Calculated properties

- LiGdGe₃₀Te₂₄Se₈ [Cm, #8]: r2SCAN+rVV10 energy above the lowest-energy combination of other phases 63 meV per atom
- NiFe₂SiO₆ [P1̄, #2]: r2SCAN+U energy above the lowest-energy combination of other phases 45 meV per atom